Compound  Space group  Case  Theory  Result  measured
SnB2O3F2  P31m  sheet, 1 layer  r²SCAN+rVV10  energy of cleavage 1.1 J m-2  -
Rb2Y2HfS6  C2/m  -  r²SCAN+rVV10  SOC-corrected cohesive energy 5.27 eV/atom  -
MgCN2(11-20) (R-3m)/GeSe(100) (Pnma)  -  -  r²SCAN+rVV10  ideal work of separation 0.35 J m-2; shortest nearest-neighbour distance across the interface 2.67 Å; interface dipole (ID) -0.11 eV  -
C15 ZrZn2  Fd-3m  -  r2SCAN  formation enthalpy -0.4 eV/atom  formation enthalpy -148 kJ/mol (298 K)
Cs2V2O(PO4)2  P-1  -  r²SCAN+U shifted to the HSE06 gap  optical absorption edge at 1 μm⁻¹ (direct transitions only) 3.91 eV; theoretical onset energy in excess of the band gap E_g 0.09 eV; α at 589 nm (direct transitions only) 0.00 per μm; theoretical maximum power conversion efficiency of a 0.5 μm thick solar cell from direct absorption 0.1 %  -
La4Ir  I4_1/amd  (101) face  PBEsol  surface formation energy 0.7 J m-2  -
CaZn7O8  P3m1  -  r2SCAN  formation enthalpy -1.8 eV/atom  -
SiAsS  P-1  calculated at 600 K  r²SCAN+rVV10  median speed of the phonons responsible for heat conduction along the easiest heat-flow direction 3.5 km/s; median lifetime of heat-carrying phonons along the direction of highest thermal conductivity 8.3 ps  -
V3OF7  C222_1  -  r²SCAN+U  atomic volume 13 A^3/atom  -
LiInSnO4  Imma  -  r²SCAN+rVV10  ρ_calc 5.74 g/cm3; formation energy ΔE_cp relative to the most competing phases 41 meV/atom; atomization energy per atom 4.70 eV/atom  -
indium(III) oxide  R-3  +2.25% shear, axes [11-20] and [1-100]  r2SCAN  ε(0) 11  -
Zr3Cu3Al2  P63/mcm  -  r2SCAN  size of the Cu NMR quadrupolar coupling C_Q 0.871 MHz; highest NQR transition frequency for Cu 0.442 MHz; aluminum electric field gradient (V_zz) -0.21 ×10²¹ V/m²; quadrupole asymmetry parameter for aluminum 0.00; size of the Al NMR quadrupolar coupling C_Q 0.735 MHz; highest NQR transition frequency for Al 0.220 MHz  -
RuPt7  Fm-3m  -  r2SCAN  Ru 4d PDOS at E_F (states/eV/Ru atom) 1.36; Pt 5d PDOS at E_F (states/eV/Pt atom) 1.44  -
SrCa2MgF8  P2/m  -  r2SCAN  Bader partial charge averaged over Sr sites 1.71 e; Bader partial charge averaged over Ca sites 1.69 e; Bader partial charge averaged over Mg sites 1.81 e; Bader partial charge averaged over F sites -0.86 e  -
FeIr3  P6_3/mmc  (0001) face  r2SCAN  surface formation energy 2.3 J m-2  -
Ag2MnSiSe4  Pmn21  at 300 K  r²SCAN+rVV10  50% quantile of the κ_L-weighted phonon frequency distribution 21 cm⁻¹; 90% quantile of the κ_L-weighted phonon frequency distribution 103 cm⁻¹  -
La2GaSn  Amm2  -  r2SCAN  elastic constant C11 106 GPa; elastic constant C12 36.8 GPa; elastic constant C13 27.4 GPa; elastic constant C22 93.5 GPa; elastic constant C23 38.2 GPa; elastic constant C33 111 GPa  -
Sc5Al3  P6_3/mcm  -  PBEsol  atomic volume 21 A^3/atom  -
Bi2ScCrO6  P2_1/c  -  r²SCAN+U  Neel temperature 4.3 K; T_MF 6.9 K; Weiss temperature θ_W -8.0 K; width of the magnon spectrum 1.8 meV; maximum magnon velocity v_max 0.81 km/s  -
γ-lithium beryllium silicate  -  calculated at 300 K  r2SCAN  50% quantile of the κ_L-weighted phonon frequency distribution 90 cm⁻¹; 90% quantile of the κ_L-weighted phonon frequency distribution 213 cm⁻¹  -
CuMg4O5  C2/m  (010) face, CuMg4O5-terminated, with CuMg4O5 beneath  r2SCAN  O surface-atom displacement along the outward normal, referenced to the slab center 0.04 Å; Mg surface-atom displacement along the outward normal, referenced to the slab center -0.02 Å; Cu surface-atom displacement along the outward normal, referenced to the slab center 0.10 Å  -
rubidium hexafluorohafnate  P-3m1  -  r2SCAN  Rb 4p orbital occupancy per atom 6.0; centroid of the occupied Rb 4p PDOS (E_VBM = 0) -6.25 eV; Hf 5d orbital occupancy per atom 1.5; centroid of the occupied Hf 5d PDOS (E_VBM = 0) -1.91 eV; F 2p orbital occupancy per atom 5.6; centroid of the occupied F 2p PDOS (E_VBM = 0) -0.91 eV  -
TlSrPuBr6  P-31c  -  r²SCAN+rVV10  electron DOS mass m_de 15 m0; N_C (300 K) 1.4e+21 per cm³; gap to the next-higher conduction band in the same spin channel 0.00 eV; exchange splitting between the conduction band minima of the two spin channels 1.65 eV; hole DOS effective mass 22 m0; effective valence band density of states (300 K) 2.6e+21 per cm³  -
HfVSn2S8  P3m1  FM state  HSE06+D3(BJ)  formation enthalpy -1.0 eV/atom  -
Ba6RhAs2I3  C2/m  -  r²SCAN+rVV10  effective mass m_n* for electrons 11° away from the a axis 1.1 m0; electron effective mass m_e* at 11° from the (001) normal 1.5 m0; effective electron mass in the b direction 1.7 m0  -
C18H30Cl2O2P2PtS2  P-1  -  r²SCAN+rVV10  closest Pt–Cl contact distance 2.32 Å  -
rutile platinum dioxide  P4_2/mnm  -  HSE06 + SOC  intrinsic carrier density at 600 K 3.3e+16 per cm³; intrinsic carrier density at 900 K 7.8e+17 per cm³  -
CuTh2(PO4)3  C2/c  -  r2SCAN  Bader partial charge averaged over Cu sites 0.69 e; Bader partial charge averaged over Th sites 2.97 e; Bader partial charge averaged over P sites 3.89 e; Bader partial charge averaged over O sites -1.53 e  -
La(SH)3  P63/m  -  r2SCAN  Bader partial charge averaged over La sites 2.00 e; Bader partial charge averaged over H sites -0.05 e; Bader partial charge averaged over S sites -0.61 e  -
CuAsTe3  Cmc2_1  -  HSE06  theoretical minimum direct band gap 0.52 eV; bandgap calculated with spin–orbit coupling (SOC) 0.07 eV; theoretical minimum direct band gap with spin-orbit coupling 0.32 eV  -
GaOF  P4_12_12  -  r2SCAN  Bader partial charge averaged over Ga sites 2.07 e; Bader partial charge averaged over O sites -1.29 e; Bader partial charge averaged over F sites -0.78 e  -
C18H9Cl2N3O3  P-1  -  r²SCAN+rVV10  m_h* (∥ a) 2.0 m0; effective hole mass along a direction 7 degrees from the crystallographic b axis 4.7 m0  -